Formula & Space group & System & Method & Result & expt. \\
\hline
RhAsP & P2$_{1}$/c, no. 14 & at T = 300 K & r²SCAN & κ$_{L}$,a 35 W/(m K); κ$_{lat}$ (b axis) 40 W/(m K); κ$_{L}$ along c 38 W/(m K) & - \\
Ga$_{2}$Te$_{3}$ & Cc, no. 9 & at T = 300 K & r2SCAN+rVV10 & κ$_{L}$,a 3.5 W/(m K); κ$_{lat}$ (b axis) 2.6 W/(m K); κ$_{L}$ along c 3.7 W/(m K) & Ga2Te3 (defect zinc-blende, F-43m): thermal conductivity 0.5 W/(m K) (polycrystal, approximate, sintered pellet with in-plane vacancies, nearly temperature independent); Ga2Te3 (sphalerite, F-43m): thermal conductivity 1.4 W/(m K) (approximate) \\
Mn$_{3}$PS$_{8}$ & R-3m, no. 166 & at T = 600 K & r2SCAN+rVV10 & phonon thermal conductivity (κ$_{ph}$) 14 W/(m K); phonon thermal conductivity of the isotopically pure crystal 14 W/(m K); lattice contribution to the thermal conductivity with 100 nm grains 9.8 W/(m K); lattice component of thermal diffusivity 6.6 mm²/s; isochoric volumetric heat capacity 2.18 MJ/(m³ K); heat-capacity-weighted mean anharmonic linewidth relative to frequency (%) 0.98 & - \\
In$_{2}$Sr$_{3}$As$_{4}$ & Pnnm, no. 58 & at T = 300 K & r2SCAN+rVV10 & phonon thermal conductivity (κ$_{ph}$) 2.2 W/(m K); phonon thermal conductivity of the isotopically pure crystal 2.2 W/(m K); lattice contribution to the thermal conductivity with 100 nm grains 1.5 W/(m K); lattice component of thermal diffusivity 1.5 mm²/s; isochoric volumetric heat capacity 1.40 MJ/(m³ K); heat-capacity-weighted mean anharmonic linewidth relative to frequency (%) 1.4 & - \\
RuBa$_{3}$NaO$_{6}$ & R-3c, no. 167 & at T = 600 K & r²SCAN & phonon thermal conductivity (κ$_{ph}$) 2.1 W/(m K); phonon thermal conductivity of the isotopically pure crystal 2.1 W/(m K); lattice contribution to the thermal conductivity with 100 nm grains 1.7 W/(m K); lattice component of thermal diffusivity 0.87 mm²/s; isochoric volumetric heat capacity 2.47 MJ/(m³ K); heat-capacity-weighted mean anharmonic linewidth relative to frequency (%) 4.9 & - \\
BaMnS$_{2}$O$_{8}$ & R-3, no. 148 & at T = 600 K & r2SCAN+U & phonon thermal conductivity (κ$_{ph}$) 1.2 W/(m K); phonon thermal conductivity of the isotopically pure crystal 1.2 W/(m K); lattice contribution to the thermal conductivity with 100 nm grains 1.1 W/(m K); lattice component of thermal diffusivity 0.45 mm²/s; isochoric volumetric heat capacity 2.72 MJ/(m³ K); heat-capacity-weighted mean anharmonic linewidth relative to frequency (%) 7.0 & - \\
Y$_{2}$Te$_{4}$O$_{11}$ & C2/c, no. 15 & at T = 300 K & r²SCAN & phonon thermal conductivity (κ$_{ph}$) 2.6 W/(m K); phonon thermal conductivity of the isotopically pure crystal 2.6 W/(m K); lattice contribution to the thermal conductivity with 100 nm grains 1.9 W/(m K); lattice component of thermal diffusivity 1.1 mm²/s; isochoric volumetric heat capacity 2.25 MJ/(m³ K); heat-capacity-weighted mean anharmonic linewidth relative to frequency (%) 2.4 & - \\
BaMnP$_{2}$O$_{8}$ & C2/m, no. 12 & at T = 600 K & r2SCAN+U & κ$_{L}$,a 1.8 W/(m K); κ$_{lat}$ (b axis) 2.5 W/(m K); κ$_{L}$ along c 1.2 W/(m K) & - \\
MgNa$_{2}$SiO$_{4}$ & Pna2$_{1}$, no. 33 & at T = 300 K & r²SCAN & phonon thermal conductivity (κ$_{ph}$) 1.7 W/(m K); phonon thermal conductivity of the isotopically pure crystal 1.7 W/(m K); lattice contribution to the thermal conductivity with 100 nm grains 1.5 W/(m K); lattice component of thermal diffusivity 0.73 mm²/s; isochoric volumetric heat capacity 2.37 MJ/(m³ K) & - \\
Ba2CaWO6 & C2/m & at 300 K & r²SCAN & phonon thermal conductivity (κ$_{ph}$) 1.3 W/(m K); phonon thermal conductivity of the isotopically pure crystal 1.3 W/(m K); lattice contribution to the thermal conductivity with 100 nm grains 1.3 W/(m K); lattice component of thermal diffusivity 0.57 mm²/s; isochoric volumetric heat capacity 2.28 MJ/(m³ K); heat-capacity-weighted mean anharmonic linewidth relative to frequency (%) 5.8 & - \\
La2FeAlO6 & R-3 & at 300 K & r2SCAN+U & phonon thermal conductivity (κ$_{ph}$) 3.6 W/(m K); phonon thermal conductivity of the isotopically pure crystal 3.6 W/(m K); lattice contribution to the thermal conductivity with 100 nm grains 3.2 W/(m K); lattice component of thermal diffusivity 1.3 mm²/s; isochoric volumetric heat capacity 2.81 MJ/(m³ K); heat-capacity-weighted mean anharmonic linewidth relative to frequency (%) 3.0 & - \\
ZnPt3O6 & Cmmm & at 600 K & r²SCAN & phonon thermal conductivity (κ$_{ph}$) 9.6 W/(m K); phonon thermal conductivity of the isotopically pure crystal 9.6 W/(m K); lattice contribution to the thermal conductivity with 100 nm grains 6.1 W/(m K); lattice component of thermal diffusivity 2.8 mm²/s; isochoric volumetric heat capacity 3.38 MJ/(m³ K); heat-capacity-weighted mean anharmonic linewidth relative to frequency (%) 2.5 & - \\